Calculated properties

Q: What does optB88-vdW give for BaHfAs2 [P63/mmc]?
A: The unit cell volume is 216.0 Å³ and the number of atoms in the cell is 8.

Task: estimate the r²SCAN+rVV10 result for CuAu-ordered CuGaS2 [P-4m2].
Answer: cell volume 73.40 Å³, number of formula units Z 1 and volume per atom 18.35 Å³

Q: What does GGA-PBEsol give for Pb3Ti2O5F4 [I4/mmm]?
A: The cell volume V is 354.3 Å³ and the number of atoms in the cell is 28.

Task: estimate the MS-B86bl result for Hf3Si2 [P4/mbm].
Answer: unit-cell volume 178.5 Å³, number of formula units Z 2 and volume per atom 17.85 Å³

Q: What does r²SCAN+U give for Ca8Cr7NbO32 [I222]?
A: The conventional cell volume (96 atoms) is 1332 Å³.

Task: estimate the r²SCAN+rVV10 result for RbLi2Bi3Se6 [C2/m].
Answer: unit cell volume 1385 Å³, number of atoms in the cell 48 and volume per atom 28.85 Å³

Task: estimate the r²SCAN result for Tb4WGa12 [Im-3m].
Answer: volume of the conventional unit cell 639.5 Å³ and number of atoms in the cell 34

Task: estimate the GGA-PBEsol result for BeZnSi2P4 [Ama2].
Answer: unit cell volume 566.0 Å³ and number of atoms in the cell 32

Task: estimate the SevenNet-l3i5 (machine-learned potential) result for Sr2IrO4 [I4/mmm].
Answer: cell volume V 199.7 Å³ and number of formula units Z 2

Q: What does HSE give for AsTe2 [P-3m1]?
A: The unit cell volume (Z = 1) is 81.91 Å³.

Task: estimate the r²SCAN result for FeNiPt2 [P4/mmm].
Answer: volume of the conventional unit cell (Z = 1) 54.08 Å³ and volume per atom 13.52 Å³

Task: estimate the r²SCAN+rVV10 result for YZr2Te3 [Imm2].
Answer: unit cell volume (Z = 4) 614.2 Å³

Q: What does PET-MAD-S 1.6 (machine-learned potential) give for Mg2STe [Pmn2_1]?
A: The volume of the unit cell is 221.2 Å³ and the number of formula units Z is 2.

Q: What does PET-OMAD-S (machine-learned potential) give for Cd3InTa2Pd18 [I4mm]?
A: The unit cell volume (48 atoms) is 736.0 Å³.

Q: What does GGA-PBE give for Zn2SSe [P3m1]?
A: The conventional cell volume is 87.14 Å³ and the number of formula units Z is 1.

Q: What does r²SCAN+rVV10 give for Rh2Pd3Bi4 [P21/m]?
A: The cell volume V (18 atoms) is 365.4 Å³.

Task: estimate the r²SCAN result for BaCuGa2 [Cmcm].
Answer: cell volume V (16 atoms) 365.3 Å³

Q: What does rev-vdW-DF2 give for simple cubic Sn?
A: The unit cell volume is 30.66 Å³ and the number of atoms in the cell is 1.

Task: estimate the r²SCAN result for AgGaSeTe [P4/mmm].
Answer: unit cell volume 90.95 Å³ and number of atoms in the cell 4

Q: What does r²SCAN give for HfThI8 [I-4m2]?
A: The unit cell volume (20 atoms) is 783.7 Å³ and the volume per atom is 39.18 Å³.

Q: What does GGA-PBEsol give for VCr2 [I4/mmm]?
A: The volume of the conventional unit cell is 70.24 Å³ and the number of formula units Z is 2.

Task: estimate the HSE result for AuAlTe2 [I-42d].
Answer: conventional cell volume 479.7 Å³ and number of formula units Z 4

Q: What does r²SCAN give for ZrTi6Sn2Si2 [R3m]?
A: The conventional cell volume (hexagonal axes) is 583.4 Å³, the number of atoms in the cell is 33 and the volume per atom is 17.68 Å³.

Q: What does rVV10 give for C3H6N8O6 [P-1]?
A: The volume of the unit cell is 452.5 Å³ and the number of atoms in the cell is 46.